Within DFT-r2SCAN, ordered In0.5Ga0.5O (R-3m) is found to have a MFP below which phonons contribute 50% of κ_lat at 300 K (r²SCAN, BTE) of 40.3 nm and a four-phonon scattering fraction for heat-carrying modes at 300 K from the Boltzmann transport equation with r2SCAN of 7.1 %.